Computed values

When OP8Se11 (space group No. 1) is calculated with r²SCAN+D3(BJ), the volume of the conventional unit cell (20 atoms) is 488.5 Å³.
We ran DFT (PBE) on O5Pa2 (space group No. 166) and found that its volume of the conventional unit cell (hexagonal axes, Z = 3) is 289.2 Å³.
When InNaSb4 (space group No. 5) is calculated with r²SCAN+rVV10, the volume of the conventional unit cell is 378.7 Å³ and the number of atoms in the cell is 12.
We ran DFT (PBE) on CGeSiSn (space group No. 115) and found that its volume of the conventional unit cell is 149.7 Å³ and its number of formula units Z is 2.
We ran r²SCAN+rVV10 on GaSc3SeTe5 (space group Pm) and found that its volume of the conventional unit cell is 288.8 Å³ and its number of atoms in the cell is 10.
We ran mBEEF on AsNaZn (space group No. 187) and found that its volume of the conventional unit cell is 67.08 Å³ and its number of formula units Z is 1.
When Co3Zn2Ga (space group P-3m1) is calculated with DFT (PBEsol), the volume of the conventional unit cell is 68.07 Å³ and the number of formula units Z is 1.
We ran DFT (r2SCAN) on F4PbSr (space group No. 166) and found that its volume of the conventional unit cell (hexagonal axes) is 297.3 Å³ and its number of atoms in the cell is 18.
When LaO5TiY (space group No. 14) is calculated with DFT (r2SCAN), the volume of the conventional unit cell (Z = 8) is 909.4 Å³ and the volume per atom is 14.21 Å³.
When F6Re (space group No. 162) is calculated with DFT (LDA), the volume of the conventional unit cell (7 atoms) is 79.67 Å³ and the volume per atom is 11.38 Å³.
We ran DFT (LDA) on AlInP2 (space group No. 25) and found that its volume of the conventional unit cell is 266.7 Å³ and its number of formula units Z is 3.
We ran DFT (r2SCAN) on Ga4Ir4Sr3 (space group No. 217) and found that its volume of the conventional unit cell (22 atoms) is 465.5 Å³.
We ran DFT (r2SCAN) on GaMo2O8Re (space group No. 8) and found that its volume of the conventional unit cell (24 atoms) is 253.7 Å³.
We ran DFT (r2SCAN) on H2Na3O6Os (space group No. 11) and found that its volume of the conventional unit cell is 274.8 Å³ and its number of atoms in the cell is 24.
We ran PET-OMAD-S+D3(BJ) (machine-learned potential) on Zr4IrRh3As4 (space group P-43m) and found that its volume of the conventional unit cell (12 atoms) is 215.3 Å³ and its volume per atom is 17.94 Å³.
We ran r²SCAN+rVV10 on zinc-blende BSb and found that its volume of the conventional unit cell is 143.7 Å³ and its number of atoms in the cell is 8.
When NbWSSe3 (space group P3m1) is calculated with r²SCAN+D3(BJ), the volume of the conventional unit cell is 123.7 Å³ and the number of formula units Z is 1.
We ran DFT (PBEsol) on CoIrMo2 (space group No. 139) and found that its volume of the conventional unit cell (Z = 2) is 108.6 Å³.
When CaO12Sn3Ti4 (space group No. 59) is calculated with DFT (r2SCAN), the volume of the conventional unit cell (Z = 2) is 550.8 Å³.
When Br2C4Cs2N4NiPd (space group No. 139) is calculated with optPBE-vdW, the volume of the conventional unit cell is 642.0 Å³, the number of formula units Z is 2 and the volume per atom is 22.93 Å³.
We ran rev-vdW-DF2 on B2NSb (space group P-6m2) and found that its volume of the conventional unit cell (4 atoms) is 61.59 Å³.
When HfS3 (space group P21/m) is calculated with r²SCAN+rVV10, the volume of the conventional unit cell (Z = 2) is 162.6 Å³ and the volume per atom is 20.33 Å³.
We ran DFT (r2SCAN) on Nb3V5 (space group Cmmm) and found that its volume of the conventional unit cell is 242.4 Å³ and its number of atoms in the cell is 16.
We ran r²SCAN+rVV10 on O4SSc4Se (space group No. 164) and found that its volume of the conventional unit cell (10 atoms) is 138.0 Å³.